First-principles data

Task: estimate the r2SCAN result for GePbSi₂C₃Sn (space group Cm, No. 8).
Answer: unit cell volume 253.6 Å³ and number of atoms in the cell 16

Q: What does PBEsol give for Ti₂Ag₃ (space group Cmcm, No. 63)?
A: The unit cell volume is 328.8 Å³ and the number of atoms in the cell is 20.

Q: What does r2SCAN give for Mo₃Ag (space group P2/m, No. 10)?
A: The cell volume V is 63.93 Å³ and the number of atoms in the cell is 4.

Task: estimate the r²SCAN+rVV10 result for K₂TlAgBr₅ (space group Cmc2₁, No. 36).
Answer: volume of the conventional unit cell (36 atoms) 1118 Å³